Computed values

r²SCAN gives WFeP2 (P21/m) a unit-cell volume of 108.5 Å³ and a number of atoms in the cell of 8.
r²SCAN predicts that tetragonal Pd6YGe (P4/mmm) has a unit-cell volume of 128.0 Å³ and a number of atoms in the cell of 8.
r²SCAN predicts that monoclinic Sn2GeO6 (P21/c) has a unit-cell volume (18 atoms) of 200.5 Å³.
PET-MAD-S 1.6+D3(BJ) (machine-learned potential) gives tetragonal Na3AsSe4 (P-421c) a unit-cell volume of 383.5 Å³, a number of atoms in the cell of 16 and a volume per atom of 23.97 Å³.
MS0 predicts that tetragonal AlGaNiPd (P4mm) has a unit-cell volume of 51.66 Å³ and a number of atoms in the cell of 4.
r²SCAN gives trigonal TlKO2 (P-3m1) a unit-cell volume (Z = 1) of 64.07 Å³.
PET-OMat-S (machine-learned potential) gives orthorhombic AlGa3N2Sb2 (Cmm2) a unit-cell volume of 307.7 Å³ and a number of formula units Z of 2.
PET-MAD-S 1.6 (machine-learned potential) predicts that hexagonal AlTa2 (P63/mmc) has a unit-cell volume (6 atoms) of 102.4 Å³ and a volume per atom of 17.07 Å³.
PBE+D3 predicts that orthorhombic Cs2Ba3P4O14 (P212121) has a unit-cell volume (92 atoms) of 1639 Å³.
PBE gives hexagonal FeScLa2O6 (P-6m2) (remark: not the ground state) a unit-cell volume (10 atoms) of 148.3 Å³.
WC gives orthorhombic Cu3SbTe2S2 (Cmm2) (remark: doubtful: it relaxed to a cell whose proportions differ from the given one's by over 8%) a unit-cell volume (16 atoms) of 369.1 Å³.
PET-OMat-S (machine-learned potential) predicts that AgInSn (Cm) has a unit-cell volume (6 atoms) of 144.2 Å³.
PBE gives monoclinic In2Na2S3 (C2/m) a unit-cell volume of 713.9 Å³, a number of atoms in the cell of 28 and a volume per atom of 25.50 Å³.
r2SCAN+rVV10 gives hexagonal Bi3Sr5 (P63/mcm) a unit-cell volume of 605.9 Å³, a number of atoms in the cell of 16 and a volume per atom of 37.87 Å³.
PBEsol predicts that AgCu2PS4 (Pmn21) has a unit-cell volume (16 atoms) of 286.6 Å³ and a volume per atom of 17.91 Å³.
r²SCAN gives tetragonal Ca3SrS4 (P4/mmm) a unit-cell volume of 194.4 Å³, a number of formula units Z of 1 and a volume per atom of 24.30 Å³.
PET-OMat-S (machine-learned potential) gives monoclinic CrAl2Y6N3 (C2/m) (remark: not the ground state) a unit-cell volume of 480.9 Å³ and a number of formula units Z of 2.
r²SCAN predicts that La2Pd4Zn3 (Cmce) has a unit-cell volume (Z = 4) of 680.4 Å³.
MACE-MPA-0 (machine-learned potential) gives MgBeZn2Se4 (C2) a unit-cell volume of 365.2 Å³ and a number of atoms in the cell of 16.
r2SCAN+D4 gives orthorhombic strontium zinc oxide (Pnma) a unit-cell volume of 218.0 Å³ and a number of formula units Z of 4.
r2SCANh gives orthorhombic Al2AuMg28CuO32 (Cmmm) a unit-cell volume of 1201 Å³ and a number of atoms in the cell of 128.
r²SCAN predicts that rhombohedral PbAg2GeCl6 (R3) has a unit-cell volume (hexagonal axes, Z = 3) of 832.9 Å³.
HISS gives rhombohedral PbRaSe2 (R-3m) a unit-cell volume (hexagonal axes, Z = 3) of 409.4 Å³.
r2SCAN+D4 predicts that cubic strontium chloride has a unit-cell volume of 338.4 Å³, a number of formula units Z of 4 and a volume per atom of 28.20 Å³.
HSE06 predicts that cubic ordered AlSb0.125As0.875 (F-43m) has a unit-cell volume of 1515 Å³ and a number of atoms in the cell of 64.
r2SCAN+rVV10 predicts that Cs3SmHo2S6 (C2/m) has a unit-cell volume (24 atoms) of 691.0 Å³ and a volume per atom of 28.79 Å³.
r2SCAN+U gives monoclinic NiSrF5 (C2/c) a unit-cell volume (Z = 4) of 425.0 Å³.
MACE-MPA-0 (machine-learned potential) predicts that HfCrCN (P3m1) has a unit-cell volume of 40.69 Å³, a number of atoms in the cell of 4 and a volume per atom of 10.17 Å³.
PBEsol predicts that W2SeSO8 (Cm) has a unit-cell volume of 315.4 Å³ and a number of formula units Z of 2.
PET-OMat-S (machine-learned potential) predicts that orthorhombic PdZr2Si2 (Immm) has a unit-cell volume of 171.6 Å³ and a number of formula units Z of 2.
r2SCAN+SOC predicts that tetragonal PtRh2Zn (I4/mmm) has a unit-cell volume (8 atoms) of 112.0 Å³.
PBEsol gives Gd2S3-type Y2O3 (Pnma) a unit-cell volume (Z = 4) of 250.6 Å³ and a volume per atom of 12.53 Å³.